formula & symmetry & functional & result \\
\hline
rhombohedral CoAlO3 & R-3, rhombohedral & r2SCAN+U & E_above_hull 48 meV atom⁻¹; crystal density 5.21 g/cm³ \\
triclinic Ba2LaGaTe5 & P-1, triclinic & r2SCAN+rVV10 & electron effective mass for density of states calculations 0.62 m_0; conduction band effective density of states Nc at 300 K 1.2e+19 per cm³; energy of the next conduction band above the lowest one 0.26 eV; hole mass 0.57 m_0; density-of-states mass md* for holes 0.72 m_0; Nv at 300 K 1.5e+19 per cm³ \\